Simulation summary

With r2SCAN+D3(BJ), we obtain for Hf3 Se8 Ti1 (R-3m) a cell volume (hexagonal axes) of 897.8 Å³ and a number of atoms in the cell of 36. With PET-OMat-S (machine-learned potential), we obtain for Zr3PAs (Cmcm) a volume of the unit cell of 406.8 Å³ and a number of atoms in the cell of 20.